Computed values

C2H6O2 (P212121, orthorhombic) | r²SCAN+rVV10 | C 2p orbital occupancy per atom 2.7 | band center ε_2p − E_VBM of occupied C states -4.70 eV | H 1s orbital occupancy per atom 0.6 | band center ε_1s − E_VBM of occupied H states -4.85 eV | O 2p orbital occupancy per atom 4.7 | band center ε_2p − E_VBM of occupied O states -3.26 eV
Ga4In2Ba (Immm, orthorhombic) | r2SCAN meta-GGA | Ba 5p orbital occupancy per atom 5.9 | centre of gravity of the occupied Ba 5p states with respect to the Fermi energy -13.70 eV | In 5s orbital occupancy per atom 1.1 | centre of gravity of the occupied In 5s states with respect to the Fermi energy -5.29 eV | In 5p orbital occupancy per atom 1.8 | centre of gravity of the occupied In 5p states with respect to the Fermi energy -3.24 eV
CoCu3Cl2F6 (C2/m, monoclinic) | r²SCAN+U | Cu 3d orbital occupancy per atom 9.2 | band center ε_3d − E_VBM of occupied Cu states -3.81 eV | Co 3d orbital occupancy per atom 7.1 | band center ε_3d − E_VBM of occupied Co states -2.12 eV | Cl 3p orbital occupancy per atom 5.5 | band center ε_3p − E_VBM of occupied Cl states -2.55 eV
GaZn2NiSr (Imm2, orthorhombic) | r2SCAN meta-GGA | Ga 4p orbital occupancy per atom 3.2 | centre of gravity of the occupied Ga 4p states with respect to the Fermi energy -2.35 eV
WTlRbS4 (P21/m, monoclinic) | r²SCAN+rVV10 | S 3p orbital occupancy per atom 4.6 | band center ε_3p − E_VBM of occupied S states -1.73 eV
BiInS3 (Ama2) | r²SCAN+rVV10 | Bi 6s orbital occupancy per atom 1.9 | band center ε_6s − E_VBM of occupied Bi states -9.81 eV | Bi 6p orbital occupancy per atom 2.2 | In 5s orbital occupancy per atom 1.0 | band center ε_5s − E_VBM of occupied In states -6.03 eV | In 5p orbital occupancy per atom 1.5
Sr2LiAtO6 (C2/m, monoclinic) | r2SCAN meta-GGA | At 6p orbital occupancy per atom 1.5 | band center ε_6p − E_VBM of occupied At states -5.09 eV | O 2p orbital occupancy per atom 5.1 | band center ε_2p − E_VBM of occupied O states -1.64 eV
PdNiGe2 (Pmc21, orthorhombic) | r2SCAN meta-GGA | Ni 3d orbital occupancy per atom 8.9 | centre of gravity of the occupied Ni 3d states with respect to the Fermi energy -2.52 eV | Pd 4d orbital occupancy per atom 9.2 | centre of gravity of the occupied Pd 4d states with respect to the Fermi energy -4.07 eV | Ge 4s orbital occupancy per atom 1.5 | centre of gravity of the occupied Ge 4s states with respect to the Fermi energy -9.07 eV